compound, symmetry, functional, unit-cell volume [Å³], number of formula units Z
GeSSe, P21/m, rev-vdW-DF2, 130.5, 2